rev-vdW-DF2 run on Mg₂Ge₃ZnO₆ [Pm, no. 6], on the lattice of Mg2Sn3ZnO6 finished: strong optical absorption onset E_onset at 10 μm⁻¹ = 2.545 eV, reflectance at 589 nm = 19.45 %, refractive index at a wavelength of 589 nm = 2.570, k (589 nm) = 0.135, refractive index at a wavelength of 193 nm = 1.823, k (193 nm) = 1.214
rev-vdW-DF2 run on YInCl₆ [C2/c, no. 15] finished: strong optical absorption onset E_onset at 10 μm⁻¹ = 3.951 eV, reflectance at 589 nm = 10.99 %, refractive index at a wavelength of 589 nm = 1.992, k (589 nm) = 0.000, refractive index at a wavelength of 193 nm = 2.098, k (193 nm) = 0.716
DFT (PBEsol) run on lakargiite (CaZrO₃), +1.6% uniaxial strain along [010], other dimensions held finished: strong optical absorption onset E_onset at 10 μm⁻¹ = 4.354 eV, reflectance at 589 nm = 15.06 %, refractive index at a wavelength of 589 nm = 2.268, k (589 nm) = 0.000, refractive index at a wavelength of 193 nm = 2.017, k (193 nm) = 1.482; vs lab value: unstrained CaZrO3 (orthorhombic perovskite, Pnma): refractive index = 2.05 (at 589 nm, least principal value)
r2SCAN+D4 run on InS [Pnnm, no. 58] finished: strong optical absorption onset E_onset at 10 μm⁻¹ = 2.361 eV, reflectance at 589 nm = 31.12 %, refractive index at a wavelength of 589 nm = 3.519, k (589 nm) = 0.111, refractive index at a wavelength of 193 nm = 1.834, k (193 nm) = 1.862
HSE06 hybrid DFT run on MgZnC [P4/mmm, no. 123], 4 + 4 superlattice finished: strong optical absorption onset E_onset at 10 μm⁻¹ = 2.781 eV, reflectance at 589 nm = 26.94 %, refractive index at a wavelength of 589 nm = 3.144, k (589 nm) = 0.200, refractive index at a wavelength of 193 nm = 2.404, k (193 nm) = 2.255
MVS run on Kr [Im3̄m, no. 229] finished: strong optical absorption onset E_onset at 10 μm⁻¹ = 9.598 eV, reflectance at 589 nm = 2.160 %, refractive index at a wavelength of 589 nm = 1.345, k (589 nm) = 0.000, refractive index at a wavelength of 193 nm = 1.415, k (193 nm) = 0.000; vs lab value: Kr (solid, Fm-3m): refractive index = 1.346 (at 546.1 nm, solid at the triple point)
CAM-B3LYP run on chalcopyrite MgSiAs2 [I-42d], +2.25% shear strain between [100] and [001] finished: strong optical absorption onset E_onset at 10 μm⁻¹ = 5.431 eV, reflectance at 589 nm = 18.61 %, refractive index at a wavelength of 589 nm = 2.518, k (589 nm) = 0.000, refractive index at a wavelength of 193 nm = 3.485, k (193 nm) = 1.576